{"formula": "UAu2", "sg": "Cmmm", "case": "+3% biaxial strain in the (001) plane", "xc": "DFT (PBEsol)", "first-shell Au bond distance (max.) [Å]": 3.195, "strain along the (001) plane normal [%]": -2.272}